Simulation summary

When the 99Ru Mössbauer effect in FeRu3 (Pmmn) is calculated with r²SCAN, the mean isomer shift against Ru metal is 0.03 mm/s.
We ran r²SCAN on the 99Ru Mössbauer effect in NbRuSn (P-62m) and found that its mean isomer shift against Ru metal is -0.34 mm/s.
When the 99Ru Mössbauer spectrum of Mg3Ru5P4 (Pm) is calculated with r²SCAN, the mean isomer shift against Ru metal is -0.43 mm/s.
We ran r²SCAN on the 99Ru Mössbauer effect in Nb2Ru3Zn2 (C2/m) and found that its mean isomer shift against Ru metal is -0.18 mm/s.